DFT results

HgMg3Se4 in P-43m
functional: DFT-PBEsol
atomic volume: 26.8 Å³/atom